Computed values

crystal & space group & case & method & remark & result \\
\hline
BaAu$_{2}$SnBi & P2$_{1}$/m & - & r²SCAN+rVV10 & - & reflectance dip wavelength 520 nm; R at the reflectance dip 49 % \\
CuMgPdO$_{4}$ & Imma & - & r²SCAN+U & - & E$_{hull}$ 23 meV/atom; mass density 5.56 g/cm3 \\
C$_{7}$H$_{4}$FO$_{5}$PZn$_{2}$ & P2$_{1}$/c & - & r²SCAN+rVV10 & - & E$_{hull}$ 172 meV/atom; atomization energy per atom 5.20 eV per atom; mass density 2.59 g/cm3 \\
MgF$_{2}$(101)/MnO$_{2}$(100) & - & - & r²SCAN+rVV10 with HSE06 band edges & - & valence band step from the substrate to the film -3.11 eV; conduction band step from the substrate to the film 4.75 eV \\
Y$_{2}$MnRh$_{3}$Ge$_{4}$ & P$\bar{4}$m2 & - & r²SCAN & - & shear elastic modulus 39.6 GPa; tensile modulus 108 GPa; Poisson's ratio σ 0.36; mass density 7.78 g/cm3; incompressibility K 131 GPa; universal elastic anisotropy (A$_{U}$) 0.25 \\
Dy(SeO$_{3}$)Cl & Pnma & Cl and O on each other's sites, charge: 0 & r²SCAN & - & antisite pair formation energy (nearby sites) 2.88 eV \\
Pnma NdBO3(011) on P42/mnm TiO2(100) & - & - & r²SCAN+rVV10 & - & separation work 0.590 J m-2; minimum interfacial distance 2.71 Å; interface dipole (ID) -0.539 eV \\
Cs$_{2}$AgSrF$_{6}$ & I4/mmm & - & HSE06 & - & maximum absolute local magnetic moment on Ag (atomic-sphere integration) 0.64 μ_B; maximum absolute local magnetic moment on F (atomic-sphere integration) 0.10 μ_B \\
Y$_{3}$SbTe$_{2}$ & Immm & - & r²SCAN+rVV10 & - & Fermi-level density of states 0.47 per eV per atom \\
Ce$_{2}$Sc$_{2}$Si$_{2}$C & I4/mmm & - & r²SCAN & - & C$_{abs}$/V of a small sphere in water (400–700 nm) 15 μm²/μm³; C$_{abs}$/V of a small sphere in water (700–1350 nm) 4.9 μm²/μm³ \\
NaErS$_{2}$ & R$\bar{3}$m & Mg substituting for Na, growth conditions giving the lowest defect formation energy & r²SCAN with HSE06 band edges & further charges may be stable & formation energy in the +1 charge state with the Fermi level at the valence band maximum -2.39 eV; formation energy in the 0 charge state with the Fermi level at the valence band maximum 0.82 eV \\
Zr$_{5}$Ti$_{7}$O$_{24}$ & Pc & - & r²SCAN & - & B$_{0}$ 177 GPa \\
Ba$_{3}$CdN$_{2}$O & P4/mmm & in the unit cell of Ba$_{3}$CoN$_{2}$O & PBEsol & - & calculated band gap E$_{g}$ 0.00 eV \\
Co2HfGa & P4/mmm & - & r²SCAN & - & magnetic moment on the cobalt atom 0.83 μ_B; magnetic moment on the hafnium atom -0.20 μ_B \\
RbMnUTe5 & Pmma & - & r²SCAN+rVV10 & - & shortest Mn–Te distance 2.75 Å; minimum Te–Te interatomic distance 3.05 Å; shortest U–Te distance 3.06 Å; shortest Rb–Te distance 3.86 Å \\
Fe$_{3}$Al$_{2}$Si$_{3}$ & P$\bar{1}$ & - & r²SCAN & without LO-TO splitting & highest Γ-point phonon frequency 601 cm-1 \\
BaMn3(P2O7)2 & P21/c & - & HSE06 & - & calculated minimum direct band gap 5.38 eV \\
YPt$_{3}$Ga$_{4}$ & P4/mmm & - & r²SCAN & - & reflectance dip wavelength 420 nm; R at the reflectance dip 36 % \\
Sc$_{11}$Nb$_{3}$O$_{24}$ & P1 & Mg substituting for Sc, 1a (0.02, 0.8, 0.68), allowed μ$_{i}$ giving the lowest defect ΔH$_{f}$ & r²SCAN with HSE06 band edges & further charges may be stable & formation energy in the +2 charge state with the Fermi level at the valence band maximum 0.12 eV; formation energy in the 0 charge state with the Fermi level at the valence band maximum 1.70 eV; formation energy in the -1 charge state with the Fermi level at the valence band maximum 2.63 eV \\
KV$_{2}$IO$_{8}$ & C2/m & - & r²SCAN with spin–orbit coupling & - & bandgap (r2SCAN, SOC included) 1.73 eV \\
kyanite-type Al$_{2}$GeO$_{5}$ & - & (001) face, terminated by 2 O over Al, from the bulk band edges & HSE06 & - & surface electron affinity χ 2.93 eV \\
Eu$_{3}$SbO$_{7}$ & Cmcm & - & r²SCAN & - & hole effective mass along b 2.2 m_e; hole effective mass along [100] 3.2 m_e; hole mass parallel to the c-axis 3.9 m_e \\
glassy O$_{60}$La$_{40}$ & - & C interstitial & HSE06 & this method missed its lab check; a learned potential made the glass & standard deviation of the site distribution of vertical levels for the -1 to -2 transition, referenced to the valence band top 0.08 eV; standard deviation of the site distribution of vertical levels for the -2 to -1 transition, referenced to the valence band top 0.17 eV; standard deviation of the site distribution of vertical levels for the -3 to -2 transition, referenced to the valence band top 0.09 eV; standard deviation of the site distribution of vertical levels for the -3 to -4 transition, referenced to the valence band top 0.12 eV; standard deviation of the site distribution of vertical levels for the -4 to -3 transition, referenced to the valence band top 0.10 eV \\
Cs$_{2}$AgCd & R3m & - & vdW-DF3-opt2 & - & ionisation energy of a free-standing layer 2.21 eV; vacuum-level shift from one side of a freestanding layer to the other 0.00 eV; calculated band gap shift of the free-standing single layer relative to the bulk 0.00 eV; net sheet magnetisation of a free-standing layer 0 μB per nm²; energy cost of exfoliation per unit area (ΔE$_{exf}$) 10.5 meV/Å^2 \\
Sr$_{2}$UO$_{5}$ & P2$_{1}$/c & - & r²SCAN & - & uranium 6d occupation number per atom 1.7; band center ε_6d − E$_{VBM}$ of occupied U states -2.94 eV; uranium 5f occupation number per atom 2.5; band center ε_5f − E$_{VBM}$ of occupied U states -1.60 eV; oxygen 2p occupation number per atom 4.8; band center ε_2p − E$_{VBM}$ of occupied O states -1.76 eV \\
Dy2O3 & P-3m1 & - & r²SCAN & - & average second-order on-site IFC of Dy atoms 260 N/m; average second-order on-site IFC of O atoms 176 N/m \\
RbCuO$_{2}$ & Cmcm & - & r²SCAN & - & electron polaron level depth (E$_{CBM}$ − ε$_{pol}$) 0.94 eV; electron self-trapping energy 0.38 eV; small electron polaron binding energy on a metal or metalloid site 0.38 eV \\
PdPt$_{7}$Ge$_{2}$ & Cm & - & optB88-vdW & doubtful & DOS near E$_{F}$ (about ±0.2 eV) 0.604 states/eV per atom \\
Pu$_{2}$O$_{3}$ & P$\bar{3}$m1 & - & r²SCAN+U & - & mean atoms-in-molecules (AIM) charge on Pu 2.05 e; mean atoms-in-molecules (AIM) charge on O -1.37 e \\
LaPd4Au2 & I4/mmm & - & r²SCAN & - & asymmetry parameter of the electric field gradient at La 0.00; electric field gradient V$_{zz}$ at Pd 10.5 ×10²¹ V/m²; asymmetry parameter of the electric field gradient at Pd 0.38 \\
Ba2CaAl2As4 & C2/m & C on As's site, site 4i at 0.21 0 0.18, in the growth that favours it most & r²SCAN+rVV10 with HSE06 band edges & - & formation energy in the 0 charge state with the Fermi level at the valence band maximum 2.49 eV; formation energy in the -1 charge state with the Fermi level at the valence band maximum 2.52 eV \\
MnFe$_{5}$ & F$\bar{4}$3m & at 5 GPa & HISS & doubtful: the run may have ended in a false, metastable or unconverged electronic or spin state & frequency of the lowest Γ-point optical mode (negative values denote imaginary frequencies) -371.7 cm-1 \\